Computed values

Fe₁₀ZrLa in Pmmm, #47
functional: r²SCAN
E above hull: 121 meV per atom
crystal binding energy relative to isolated atoms: 4.62 eV per atom
total density of states (TDOS) at EF: 0.69 per eV per atom
unenhanced Sommerfeld coefficient γ: 19.6 mJ/(mol K²)
D_calc: 7.38 g/cc

TiZrHfN₃ in P3m1, #156
functional: PBEsol+DMFT
electronic specific-heat coefficient γ: 5.628 mJ/(mol K²)

MnSnS3 in Pnma
functional: r2SCAN+rVV10
CV,m at 50 K: 30.5 J/(mol K)
CV,m at 100 K: 67.0 J/(mol K)
CV,m at 200 K: 103.0 J/(mol K)
CV,m at 298 K: 114.0 J/(mol K)
CV,m at 600 K: 122.0 J/(mol K)
CV,m at 1000 K: 123.5 J/(mol K)

amorphous Sb23Te39Se38
functional: r2SCAN+rVV10
remark: a learned potential made the glass
S_vib(300 K): 5.80 k_B per atom
zero point energy EZP: 19.2 meV per atom

Ag₇RbBr₁₂ in Im3̄, #204
functional: r2SCAN+rVV10
E above hull: 13 meV per atom
crystal binding energy relative to isolated atoms: 2.57 eV per atom
total density of states (TDOS) at EF: 0.82 per eV per atom
unenhanced Sommerfeld coefficient γ: 38.6 mJ/(mol K²)
D_calc: 5.58 g/cc

LiGaGe-type ZnLiSb
functional: r²SCAN
vibrational contribution to the entropy at 50 K: 13.2 J/(mol K)
vibrational contribution to the entropy at 100 K: 39.3 J/(mol K)
vibrational contribution to the entropy at 200 K: 81.0 J/(mol K)
vibrational contribution to the entropy at 298 K: 108.6 J/(mol K)
vibrational contribution to the entropy at 600 K: 159.6 J/(mol K)
vibrational contribution to the entropy at 1000 K: 197.4 J/(mol K)

Sn₂AuFr in Cmcm, #63
functional: r²SCAN
E above hull: 0.0 meV per atom
total density of states (TDOS) at EF: 0.19 per eV per atom
unenhanced Sommerfeld coefficient γ: 1.76 mJ/(mol K²)
D_calc: 7.97 g/cc
E_form (SOC): -0.315 eV per atom

SnCu₄O₄ in Immm, #71
functional: PET-MAD, harmonic, on a structure that the potential relaxed and DFT didn't
first phononic band gap edge ratio from a machine-learned interatomic potential (upper/lower, 1 when there is no gap): 1.22
MLIP zero-point energy E_ZPE: 55.7 meV per atom
S_vib (298 K, MLIP): 235.8 J/(mol K)

SnRuLi₂N in P4/mmm, #123
functional: r²SCAN
E above hull: 30 meV per atom
crystal binding energy relative to isolated atoms: 3.84 eV per atom
total density of states (TDOS) at EF: 0.18 per eV per atom
unenhanced Sommerfeld coefficient γ: 2.15 mJ/(mol K²)
D_calc: 6.25 g/cc
E_form (SOC): -0.342 eV per atom

marcasite-type RuN₂, at 6 GPa
functional: PBEsol+DMFT
electronic specific-heat coefficient γ: 3.090 mJ/(mol K²)

Zr4InC3 in P63/mmc
functional: r²SCAN
E above hull: 0.0 meV per atom
crystal binding energy relative to isolated atoms: 6.94 eV per atom
total density of states (TDOS) at EF: 0.21 per eV per atom
unenhanced Sommerfeld coefficient γ: 3.92 mJ/(mol K²)
D_calc: 6.79 g/cc

Ti₄SiN₂ in Cmcm, #63
functional: r²SCAN
E above hull: 49 meV per atom
crystal binding energy relative to isolated atoms: 6.14 eV per atom
total density of states (TDOS) at EF: 0.51 per eV per atom
unenhanced Sommerfeld coefficient γ: 8.40 mJ/(mol K²)
D_calc: 4.86 g/cc

Co64Fe12Zr9B15 metallic glass (at.%)
functional: r²SCAN
remark: a learned potential made the glass
S_vib(300 K): 3.30 k_B per atom
zero point energy EZP: 43.5 meV per atom

Ag₆La₅Ca in Cmmm, #65
functional: r²SCAN
E above hull: 9 meV per atom
crystal binding energy relative to isolated atoms: 3.52 eV per atom
total density of states (TDOS) at EF: 0.78 per eV per atom
unenhanced Sommerfeld coefficient γ: 22.0 mJ/(mol K²)
D_calc: 6.99 g/cc

AlGaBaO₄ in C2, #5
functional: r²SCAN
CV,m at 50 K: 31.5 J/(mol K)
CV,m at 100 K: 63.7 J/(mol K)
CV,m at 200 K: 105.0 J/(mol K)
CV,m at 298 K: 130.2 J/(mol K)
CV,m at 600 K: 159.6 J/(mol K)
CV,m at 1000 K: 168.7 J/(mol K)

RuSbO₄ in I4₁md, #109
functional: r²SCAN
vibrational contribution to the entropy at 50 K: 3.0 J/(mol K)
vibrational contribution to the entropy at 100 K: 18.0 J/(mol K)
vibrational contribution to the entropy at 200 K: 58.8 J/(mol K)
vibrational contribution to the entropy at 298 K: 97.2 J/(mol K)
vibrational contribution to the entropy at 600 K: 184.2 J/(mol K)
vibrational contribution to the entropy at 1000 K: 256.8 J/(mol K)